First-principles data

SnP2Se3S3 (R3, #146), 600 K | r2SCAN+rVV10 | heat-carrier mean free path (median): 34 nm | v_median of heat-carrying phonons: 2.3 km s⁻¹ | median phonon lifetime (heat-carrying modes): 12 ps
KCdAs (P4/nmm, #129), 300 K | r2SCAN+rVV10 | heat-carrier mean free path (median): 21 nm | v_median of heat-carrying phonons: 1.7 km s⁻¹ | median phonon lifetime (heat-carrying modes): 10 ps
NaScSi2O6 (C2/c), at 300 K | DFT-r2SCAN | heat-carrier mean free path (median): 12 nm | v_median of heat-carrying phonons: 3.7 km s⁻¹ | median phonon lifetime (heat-carrying modes): 3.4 ps
Sr3InCrO6 (R-3c, #167), 600 K | r2SCAN+U | heat-carrier mean free path (median): 15 nm | v_median of heat-carrying phonons: 3.1 km s⁻¹ | median phonon lifetime (heat-carrying modes): 3.8 ps